DFT results

Formula; Space group; Method; Unit-cell volume (Z = 4) [Å³]; Volume per atom [Å³]
cubic Li2Pt3P; P4332; r2SCAN; 360.7; 15.03